| crystal | space group | method | result |
|---|---|---|---|
| trigonal Nb2C | P-3m1 | HSEsol | unit-cell volume 41.06 Å³; number of formula units Z 1; volume per atom 13.69 Å³ |
| WZ GaAs | - | revTPSS | unit-cell volume (Z = 2) 91.08 Å³; volume per atom 22.77 Å³ |
| monoclinic LiHg2AlO4 | P2/c | r²SCAN | unit-cell volume 226.6 Å³; number of formula units Z 2 |
| SmThN2Br | P3m1 | r²SCAN | unit-cell volume (Z = 1) 105.3 Å³ |
| NbWSe3Te | P3m1 | rev-vdW-DF2 | unit-cell volume (Z = 1) 134.0 Å³ |
| orthorhombic Co5Fe | Cmmm | PBEsol | unit-cell volume (Z = 2) 126.8 Å³ |
| KOH·4H2O | Amm2 | r²SCAN+rVV10 | unit-cell volume (30 atoms) 232.8 Å³; volume per atom 7.760 Å³ |
| trigonal Ti9Hg2B16 | P-3m1 | r²SCAN | unit-cell volume 262.4 Å³; number of formula units Z 1 |